Simulation summary

Compound  Symmetry  Method  Result
F6MgSi  Fm-3m, cubic  PBE0  volume of the conventional unit cell (32 atoms) 394.6 Å³
SrSi2  I41/amd  DFT (LDA)  volume of the conventional unit cell (12 atoms) 258.3 Å³
Co2CuFeO5  Cm, monoclinic  r²SCAN+U  volume of the conventional unit cell (18 atoms) 183.6 Å³
Al2O4Zn  Cmcm, orthorhombic  SevenNet-l3i5+D3(BJ) (machine-learned potential)  volume of the conventional unit cell 244.8 Å³; number of formula units Z 4; volume per atom 8.742 Å³